DFT results

Ta3VO8 [Cm] / HSE06 / magnitude of the largest V magnetic moment within atomic spheres: 2.03 μB